| Formula | Space group | Functional | Result |
|---|---|---|---|
| Sc$_{4}$InSnC$_{2}$ | P-6m2, #187 | HSE06 | volume of the unit cell 146.8 Å³; number of formula units Z 1 |
| Cs$_{2}$CaOsH$_{6}$ | Fm-3m, #225 | r2SCAN+rVV10 | volume of the unit cell 596.0 Å³; number of atoms in the cell 40 |